First-principles data

SCAN gives ScAuGe [F-43m] (type: ZrBeSi) a ΔE (ZrBeSi-type phase − this phase) of 110 meV/atom.